In3Se (R-3m, #166) by r2SCAN+rVV10 => average atomic basin volume of indium from Bader analysis 25.4 Å^3, average atomic basin volume of selenium from Bader analysis 28.3 Å^3
Pd3Bi2Te2 (C2/m, #12) by r2SCAN+rVV10 => crystal density 10.01 g/cm³, energy above the convex hull of competing phases 38 meV per atom, cohesive energy 3.67 eV/atom, DOS(EF) 0.27 per eV per atom
NaAgMnTe2 (P3m1, #156) by r2SCAN+rVV10 => DOS effective mass md* of the conduction band 2.8 m_0, effective density of states in the conduction band at room temperature 1.2e+20 per cm³, E(next same-spin CB) − E(lowest CB) 0.02 eV, mh* 0.62 m_0, valence band DOS mass 0.98 m_0, VB effective density of states at room temperature 2.4e+19 per cm³
MnRh3Al2 (P-3m1, #164) by r2SCAN+SOC => MAE/V 0.19 MJ/m³, anisotropy energy E_ani 0.095 meV per magnetic atom, anisotropy field 0.71 T, magnetic hardness parameter 0.73, theoretical limit of the magnetic energy product (BH)_max 88 kJ/m³, spin-only saturation magnetization μ₀M_s 0.67 T
CaFe3Si2 (P6_3/mmc, #194) by r2SCAN => absorptive part of the interband relative permittivity at 3 eV 9.8, absorptive part of the interband relative permittivity at 5 eV 5.7
Fddd TiSi2(001) on Fm-3m AgBr(111) by r2SCAN+rVV10 with HSE06 band edges (remark: this method failed a lab check: a barrier's change between two metals on one substrate) => Ec − EF at the interface 1.36 eV, EF − Ev at the interface 0.58 eV
B2 RbH by r2SCAN => effective mass of electrons 0.42 m_0
Mn2TiS4 (Imma, #74) by r2SCAN => spin polarization at the Fermi level 95 %
Ce3Au3Sb4 (I-43d, #220) by r2SCAN+rVV10 => effective mass of electrons 0.49 m_0
La5B4N9 (Pbcm, #57) by r2SCAN => constant-volume specific heat capacity at 298 K 0.345 kJ/(kg K)
CdIn2SiAs4 (I-42m, #121), calculated at 600 K by r2SCAN+rVV10 => lattice thermal conductivity 3.8 W m⁻¹ K⁻¹, κ_lat without phonon-isotope scattering 3.8 W m⁻¹ K⁻¹, κ_lat (grain size 100 nm) 2.0 W m⁻¹ K⁻¹, phonon thermal diffusivity Dph 2.4 mm²/s, isochoric heat capacity Cv 1.57 MJ/(m³ K), anharmonic linewidth/frequency (heat-capacity-weighted, %) 2.3
SrPdSi3 (I4mm, #107) by r2SCAN => Drude plasma frequency 5.3 eV, root-mean-square Fermi velocity 0.79 ×10⁶ m/s, N(EF) for both spins 0.31 per eV per atom, total e–ph coupling constant 0.56, electron-phonon coupling parameter for transport 0.55, λtr-weighted median phonon energy 19 meV